Q: What does r2SCAN+U give for trigonal CePaMoO6 (P-31c)?
A: The absolute local spin moment on Ce including SOC is 0.24 μ_B, the absolute local spin moment on Mo including SOC is 1.63 μ_B and the total spin magnetic moment with spin-orbit coupling is 2.99 μB per formula unit.

Q: What does r2SCAN+rVV10 give for monoclinic NpSb2O6 (C2/m)?
A: The absolute local spin moment on Np including SOC is 0.77 μ_B.